Calculated properties

According to GGA-PBE, CN2Nb2V [I4mm] has an electronic DOS in a window of about ±0.2 eV centered on the Fermi energy of 0.713 states/eV per atom.

According to r²SCAN+rVV10, Cs2TaBr4F2 [C2/m] has a mass density of 4.68 g/cm³, an energy relative to competing phases of 21 meV/atom and an E_coh per atom of 4.13 eV atom⁻¹.